Formula & Space group & Case & Theory & Remark & Result \\
\hline
C$_{18}$H$_{6}$F$_{6}$N$_{2}$O$_{4}$ & P2$_{1}$/c & V$_{\mathrm{N}}$ defect & r²SCAN+rVV10 with HSE06 band edges & - & ZPL energy for hole capture by the -1 charge state 2.56 eV; structural relaxation energy after a defect of charge -1 captures a hole 0.29 eV; average phonon energy ⟨ħω⟩ for hole trapping at a defect of charge -1 132 meV; classical activation energy for non-radiative capture of a hole by the defect with charge -1 4.54 eV; E$_{em}$ (radiative h⁺ capture, initial charge -1) 2.28 eV; spectral width of the emission at T = 300 K (h⁺ capture, initial q = -1) 0.46 eV \\
La$_{2}$O$_{2}$Se & P-3m1 & V$_{\mathrm{Se}}$ defect & r²SCAN with HSE06 band edges & - & ZPL energy for hole capture by the +1 charge state 1.77 eV; structural relaxation energy after a defect of charge +1 captures a hole 0.54 eV; average phonon energy ⟨ħω⟩ for hole trapping at a defect of charge +1 33 meV; lower-bound estimate of the Huang–Rhys parameter S for hole trapping in charge state +1 16.3; classical activation energy for non-radiative capture of a hole by the defect with charge +1 0.70 eV; E$_{em}$ (radiative h⁺ capture, initial charge +1) 1.23 eV \\
Ag3TaS4 & P-43m & S vacancy & r²SCAN+rVV10 with HSE06 band edges & - & ZPL energy for hole capture by the -1 charge state 2.56 eV; structural relaxation energy after a defect of charge -1 captures a hole 0.24 eV; average phonon energy ⟨ħω⟩ for hole trapping at a defect of charge -1 26 meV; E$_{em}$ (radiative h⁺ capture, initial charge -1) 2.32 eV; spectral width of the emission at T = 300 K (h⁺ capture, initial q = -1) 0.28 eV \\
MgIn$_{2}$S$_{4}$ & Fd-3m & S$_{\mathrm{i}}$ defect & r²SCAN with HSE06 band edges & further charges may be stable & ZPL position for electron capture by a center of charge +1 1.75 eV; lattice relaxation energy for electron capture by the +1 charge state 0.51 eV; average phonon energy ⟨ħω⟩ for electron trapping at a defect of charge +1 30 meV; lower bound on the HR factor for electron capture at charge +1 17.2; classical CC-diagram barrier to nonradiative electron trapping by a defect of charge +1 0.76 eV; luminescence band maximum for radiative capture of an electron by the defect with charge +1 1.24 eV \\